We ran GGA-PBEsol on Ga<sub>2</sub>Al<sub>2</sub>N<sub>3</sub>As (Cm) and found that its lowest optical phonon at the zone centre (negative if imaginary) is 92.56 cm⁻¹.
We ran PET-OMat-S (machine-learned potential) on TiTa<sub>4</sub> (R-3m) and found that its lowest optical phonon at the zone centre (negative if imaginary) is 73.03 cm⁻¹.
We ran HSE on NbCo2Cu (Fm-3m) (-0.75% biaxial strain in the (001) plane) and found that its lowest optical phonon at the zone centre (negative if imaginary) is 208.3 cm⁻¹.
When GeBiSe3 (R-3) (on the lattice of SiBiSe3) is calculated with rev-vdW-DF2, the lowest optical phonon at the zone centre (negative if imaginary) is 29.87 cm⁻¹.